- ZnNi3 in #12: r²SCAN intensity reflection coefficient at 450 nm 58 %, intensity reflection coefficient at 550 nm 63 %, intensity reflection coefficient at 633 nm 66 %, intensity reflection coefficient at 650 nm 67 %